Simulation summary

When ZrRuAl3 (Pm-3m) is calculated with DFT (r2SCAN), the energy above hull is 73 meV/atom, the cohesive energy is 5.18 eV/atom, the states at Fermi level is 0.39 per eV per atom, the unenhanced Sommerfeld coefficient is 4.60 mJ/(mol K²) and the density is 5.56 g/cm³.
We ran DFT (r2SCAN) on monoclinic AuAgPd$_4$ (P2/c) and found that its energy above hull is 43 meV/atom, its cohesive energy is 3.81 eV/atom, its states at Fermi level is 1.22 per eV per atom, its unenhanced Sommerfeld coefficient is 17.22 mJ/(mol K²), its density is 12.82 g/cm³ and its formation energy with spin-orbit coupling is -0.032 eV/atom.
We ran r2SCAN+rVV10 on tetragonal FeNiSe$_2$ (P$\bar{4}$m2) and found that its energy above hull is 31 meV/atom, its cohesive energy is 4.15 eV/atom, its states at Fermi level is 0.70 per eV per atom, its unenhanced Sommerfeld coefficient is 6.64 mJ/(mol K²) and its density is 5.88 g/cm³.
When orthorhombic V$_2$FeSe$_5$ (Cmcm) is calculated with r2SCAN+rVV10, the energy above hull is 59 meV/atom, the cohesive energy is 4.24 eV/atom, the states at Fermi level is 0.39 per eV per atom, the unenhanced Sommerfeld coefficient is 7.36 mJ/(mol K²) and the density is 5.45 g/cm³.
When MnAl2 (Cmcm) is calculated with DFT (r2SCAN), the energy above hull is 0.0 meV/atom, the cohesive energy is 3.74 eV/atom, the states at Fermi level is 0.36 per eV per atom, the unenhanced Sommerfeld coefficient is 2.58 mJ/(mol K²) and the density is 4.27 g/cm³.
We ran r2SCAN+rVV10 on rhombohedral In$_4$MnLiSe$_8$ (R3m) and found that its energy above hull is 27 meV/atom, its cohesive energy is 3.44 eV/atom, its states at Fermi level is 0.21 per eV per atom, its unenhanced Sommerfeld coefficient is 7.0 mJ/(mol K²) and its density is 5.51 g/cm³.
When monoclinic SnPdSr (C2/m) is calculated with DFT (r2SCAN), the energy above hull is 21 meV/atom, the cohesive energy is 3.84 eV/atom, the states at Fermi level is 0.48 per eV per atom, the unenhanced Sommerfeld coefficient is 3.42 mJ/(mol K²), the density is 6.48 g/cm³ and the formation energy with spin-orbit coupling is -0.784 eV/atom.
We ran DFT (r2SCAN) on tetragonal Ga$_5$Ir$_3$ (P$\bar{4}$n2) and found that its energy above hull is 0.0 meV/atom, its cohesive energy is 4.96 eV/atom, its states at Fermi level is 0.07 per eV per atom, its unenhanced Sommerfeld coefficient is 1.28 mJ/(mol K²), its density is 12.74 g/cm³ and its formation energy with spin-orbit coupling is -0.493 eV/atom.
When monoclinic UNa$_2$Rb$_3$S$_6$ (C2/m) is calculated with r2SCAN+rVV10, the energy above hull is 88 meV/atom, the cohesive energy is 3.77 eV/atom, the states at Fermi level is 0.79 per eV per atom, the unenhanced Sommerfeld coefficient is 22.3 mJ/(mol K²), the density is 3.69 g/cm³ and the formation energy with spin-orbit coupling is -1.354 eV/atom.
We ran r2SCAN+U on trigonal MnMgAgCl$_6$ (P$\bar{3}$1c) and found that its energy above hull is 23 meV/atom, its states at Fermi level is 0.24 per eV per atom, its unenhanced Sommerfeld coefficient is 5.04 mJ/(mol K²) and its density is 3.31 g/cm³.
We ran DFT (r2SCAN) on orthorhombic Ca$_6$Sr$_5$ (Immm) and found that its energy above hull is 93 meV/atom, its cohesive energy is 1.87 eV/atom, its states at Fermi level is 0.86 per eV per atom, its unenhanced Sommerfeld coefficient is 22.3 mJ/(mol K²) and its density is 2.04 g/cm³.
When tetragonal In$_4$YBa$_3$ (P4/mmm) is calculated with DFT (r2SCAN), the energy above hull is 56 meV/atom, the cohesive energy is 3.01 eV/atom, the states at Fermi level is 0.61 per eV per atom, the unenhanced Sommerfeld coefficient is 11.52 mJ/(mol K²) and the density is 5.66 g/cm³.
When orthorhombic Rh$_2$CoMo (Cmcm) is calculated with DFT (r2SCAN), the energy above hull is 37 meV/atom, the cohesive energy is 5.46 eV/atom, the states at Fermi level is 0.62 per eV per atom, the unenhanced Sommerfeld coefficient is 5.80 mJ/(mol K²) and the density is 11.2 g/cm³.
When monoclinic RhCe$_4$Br$_5$ (C2/m) is calculated with r2SCAN+U, the energy above hull is 29 meV/atom, the states at Fermi level is 0.31 per eV per atom, the unenhanced Sommerfeld coefficient is 7.4 mJ/(mol K²) and the density is 5.48 g/cm³.
We ran DFT (r2SCAN) on orthorhombic Pt$_3$Zr$_2$Si$_4$ (Cmce) and found that its energy above hull is 79 meV/atom, its cohesive energy is 6.13 eV/atom, its states at Fermi level is 0.33 per eV per atom, its unenhanced Sommerfeld coefficient is 6.93 mJ/(mol K²), its density is 10.39 g/cm³ and its formation energy with spin-orbit coupling is -0.889 eV/atom.
We ran DFT (r2SCAN) on MgPd2CuH (P4/mmm) and found that its energy above hull is 0.0 meV/atom, its cohesive energy is 3.61 eV/atom, its states at Fermi level is 0.14 per eV per atom, its unenhanced Sommerfeld coefficient is 1.65 mJ/(mol K²) and its density is 8.41 g/cm³.